DFT results

## barium ruthenium oxide Ba2Ru3O9 [I23, No. 197]
r²SCAN results
cohesive energy: 5.27 eV per atom

## Ti5Si3/Si(110) contact, with interfacial Zr
r²SCAN results
γ_int: 0.10 J/m²

## SnB4S7 [Pmn21]
r²SCAN results
centre wavenumber of the strongest Raman band: 223 1/cm
strongest Raman peak area as % of total spectral area: 18
scattering efficiency of the most intense Raman band: 500 ×10⁻⁹ per cm per sr
total Raman efficiency S_tot: 2800 ×10⁻⁹ per cm per sr
average electronic contribution to the dielectric constant: 7.07

## KNaMoO2F4 [P4/nmm, No. 129], (100) facet, film 12.0 angstroms in thickness
HSE results
remark: doubtful: the cells may differ in a second way, such as a distortion that only some of them made, so their differences needn't come from the stated change
VBM depth below vacuum: 8.17 eV

## a-ZnGaHfOx (Zn:Ga:Hf = 53:38:9)
r2SCAN+rVV10 results
remark: a learned potential made the glass
⟨Z*⟩ of Ga: 2.90 e
⟨Z*⟩ of Hf: 4.79 e
⟨Z*⟩ of O: -2.08 e
⟨Z*⟩ of Zn: 2.12 e

## lithium strontium arsenide LiSrAs [Pnma, No. 62]
HSE06+SOC results
Seebeck coefficient S (undoped, DOS scattering, 900 K): 225 uV/K

## Nb-Ag compound Nb4Ag3 [P6/mmm, No. 191]
MS-PBEl results
formation enthalpy: 0.27 eV per atom

## fergusonite LuNbO4 [C2/c], Ni on Nb's site
r2SCAN with HSE06 band edges results
remark: further charges may be stable
(2+/3+) CTL below the CBM: 5.14 eV
(0/2+) CTL above the VBM: 1.32 eV
(0/2+) CTL below the CBM: 3.91 eV
(−/0) CTL above the VBM: 1.40 eV
(−/0) CTL below the CBM: 3.83 eV

## amorphous Al64Y18Si11Ti7 oxide
r2SCAN+rVV10 results
remark: a learned potential made the glass
density: 3.586 g/cc
Young's modulus (Y): 126.908 GPa
average cation coordination: 4.919
avg. bond length: 1.922 Å
E_form: -3.329 eV per atom

## Ba-Cu-Ga compound BaCuGa6 [P4/mmm, No. 123]
r²SCAN results
L*: 80
colour parameter a*: 0.00
colour coordinate b*: -3
CIELAB chroma C*: 3

## C20H10F6 [C2/c]
r2SCAN+rVV10 results
nearest-neighbour C–H distance: 1.08 Å
nearest-neighbour C–F distance: 1.33 Å
distance between nearest carbon atoms: 1.37 Å

## amorphous Zr–Ti alloy (63 at.% Zr and 37 at.% Ti)
r²SCAN results
remark: a learned potential made the glass; some cells are partly ordered; this method failed its lab check
total thermal conductivity λ at T = 100 K: 2.04 W/m·K
total thermal conductivity λ at T = 150 K: 2.87 W/m·K
total thermal conductivity λ at T = 200 K: 3.68 W/m·K
total thermal conductivity λ at T = 250 K: 4.49 W/m·K
total thermal conductivity λ at T = 400 K: 6.94 W/m·K
total thermal conductivity λ at T = 500 K: 8.62 W/m·K